Calculated properties

[r²SCAN+U] LiCoAsO4 [Pnma]: vib. free energy (50 K) = 71 meV atom⁻¹, vib. free energy (100 K) = 70 meV atom⁻¹, vib. free energy (200 K) = 61 meV atom⁻¹, vib. free energy (298 K) = 45 meV atom⁻¹, vib. free energy (600 K) = -38 meV atom⁻¹, vib. free energy (1000 K) = -203 meV atom⁻¹
[r²SCAN+rVV10] Y2GeSe4 [Fd-3m]: vib. free energy (50 K) = 23 meV atom⁻¹, vib. free energy (100 K) = 17 meV atom⁻¹, vib. free energy (200 K) = -7 meV atom⁻¹, vib. free energy (298 K) = -43 meV atom⁻¹, vib. free energy (600 K) = -198 meV atom⁻¹, vib. free energy (1000 K) = -463 meV atom⁻¹